tetragonal GdPd₂P₂ (No. 139) by SevenNet-0 (machine-learned potential) → cell volume V 170.0 Å³, number of formula units Z 2
theta-Al₂Cu by HSE → cell volume V 177.1 Å³, number of formula units Z 4
rhombohedral KRhTe₂ (No. 166) by r2SCANh → cell volume V (hexagonal axes, 12 atoms) 335.5 Å³, volume per atom 27.96 Å³
α-Zn₃P₂ by r2SCAN+D4 → cell volume V (40 atoms) 721.2 Å³
tetragonal W₃Mn₂ (No. 123) by r²SCAN → cell volume V 143.6 Å³, number of formula units Z 2, volume per atom 14.36 Å³
cubic WO₃ by LDA → cell volume V 54.34 Å³, number of atoms in the cell 4
rhombohedral BaHfTe₂ (No. 148) by r²SCAN → cell volume V (hexagonal axes) 2649 Å³, number of formula units Z 18, volume per atom 36.79 Å³
InVO₄-V by PET-MAD-S 1.6 (machine-learned potential) → cell volume V (12 atoms) 131.9 Å³, volume per atom 10.99 Å³
In2GaSb3 (I-4m2) by PET-OMat-S (machine-learned potential) → cell volume V 411.8 Å³, number of formula units Z 2
tetragonal SrPt₂AlSi (No. 119) by r²SCAN → cell volume V 193.2 Å³, number of atoms in the cell 10
rhombohedral MgHf₂ (No. 166) by PET-MAD-S 1.6 (machine-learned potential) → cell volume V (hexagonal axes) 203.1 Å³, number of atoms in the cell 9
hexagonal La₂Tl₂Te (No. 194) by r2SCAN+rVV10 → cell volume V 325.1 Å³, number of formula units Z 2
monoclinic HfTiSi₂ (No. 11) by GGA-PBEsol → cell volume V 125.4 Å³, number of formula units Z 2, volume per atom 15.68 Å³
rh-In₂O₃ by PBE+D3 → cell volume V (hexagonal axes) 397.8 Å³, number of atoms in the cell 30, volume per atom 13.26 Å³
KInO (C2/m) by r2SCAN+rVV10 → cell volume V 266.6 Å³, number of atoms in the cell 12
tetragonal SrAu₂Se₂ (No. 141) by r2SCAN+rVV10 → cell volume V 522.2 Å³, number of atoms in the cell 20